First-principles data

GGA-PBEsol predicts that PtNiS<sub>2</sub> (P-3m1) has a conventional cell volume of 57.85 Å³ and a number of formula units Z of 1.

r2SCANh gives Ba2InTaO6 (Fm-3m) a unit cell volume (40 atoms) of 568.8 Å³ and a volume per atom of 14.22 Å³.

MACE-MPA-0+D3(BJ) (machine-learned potential) gives ferroelectric LiTaO3 (R3c) a cell volume (hexagonal axes) of 317.2 Å³, a number of atoms in the cell of 30 and a volume per atom of 10.57 Å³.

r²SCAN gives FeBeSi2 (Fm-3m) a unit cell volume (Z = 4) of 163.8 Å³ and a volume per atom of 10.24 Å³.

r2SCAN+U predicts that Na<sub>2</sub>Mn(SO<sub>4</sub>)<sub>2</sub>·4H<sub>2</sub>O (P2<sub>1</sub>/c) has a unit cell volume of 504.0 Å³, a number of atoms in the cell of 50 and a volume per atom of 10.08 Å³.

CHGNet 0.3.0 (machine-learned potential) predicts that LiNbO3-type zinc metastannate (R3c) has a unit cell volume (hexagonal axes) of 353.1 Å³ and a number of atoms in the cell of 30.

LDA predicts that ZrSrN<sub>2</sub> (R-3m) has a unit cell volume (hexagonal axes, 12 atoms) of 167.0 Å³.

r²SCAN gives SrTe<sub>2</sub> (C2/c) a volume of the conventional unit cell (12 atoms) of 445.8 Å³.

rVV10 gives SiSI<sub>2</sub> (C2/m) a unit cell volume of 516.0 Å³ and a number of atoms in the cell of 16.

GGA-PBE predicts that Fe<sub>2</sub>LuC (P6<sub>2</sub>22) has a cell volume (Z = 3) of 149.9 Å³.

revPBE+D3 gives spinel cadmium chromite a cell volume (56 atoms) of 642.9 Å³.

PET-OMAD-S (machine-learned potential) predicts that NaCl-type yttrium monoselenide has a cell volume (Z = 4) of 184.2 Å³.

rev-vdW-DF2 predicts that potassium borohydride (P4<sub>2</sub>/nmc) has a cell volume of 141.5 Å³ and a number of atoms in the cell of 12.

rigid-ion Morse (force field) predicts that TiZr<sub>3</sub>O<sub>8</sub> (P-4m2) (remark: doubtful) has a unit cell volume of 129.5 Å³ and a number of formula units Z of 1.

r2SCAN-L gives ZrScN (P3m1) a volume of the unit cell (Z = 1) of 48.63 Å³.

GGA-PBEsol gives MoHfSi (Ima2) a volume of the conventional unit cell (Z = 4) of 192.3 Å³.